ZrHg$_{3}$S$_{2}$Cl$_{6}$ (P-3m1) by r²SCAN+rVV10 -> mean Bader basin volume (Hg) 22.9 Å³, mean Bader basin volume (Zr) 11.6 Å³, mean Bader basin volume (S) 27.4 Å³, mean Bader basin volume (Cl) 31.6 Å³
V$_{3}$La$_{2}$Ge$_{4}$ (P2$_{1}$/c) by r2SCAN -> mean Bader basin volume (La) 21.2 Å³, mean Bader basin volume (V) 13.4 Å³, mean Bader basin volume (Ge) 23.6 Å³